Calculated properties

monoclinic Ge₃Si₃N₈ [Pm, monoclinic] by PBEsol → volume of the unit cell 159.3 Å³, number of atoms in the cell 14